triclinic C12H17NO4 (P-1, No. 2) by r2SCAN+rVV10 -> field gradient Vzz (N) -2.54 ×10²¹ V/m², field gradient's asymmetry (N) 0.37, quadrupole coupling size (N) 1.26 MHz, highest NQR line (N) 1.06 MHz
tetragonal Ir4Zn (I4/m, No. 87) by r2SCAN -> field gradient Vzz (Zn) 0.91 ×10²¹ V/m², field gradient's asymmetry (Zn) 0.00, quadrupole coupling size (Zn) 2.68 MHz, highest NQR line (Zn) 0.804 MHz
triclinic KHgPd2F8 (P-1, No. 2) by r2SCAN -> field gradient Vzz (K) -0.74 ×10²¹ V/m², field gradient's asymmetry (K) 0.94, quadrupole coupling size (K) 1.08 MHz, highest NQR line (K) 0.612 MHz
orthorhombic LiCa2Ge3 (Pnnm, No. 58) by r2SCAN -> field gradient Vzz (Li) 0.01 ×10²¹ V/m²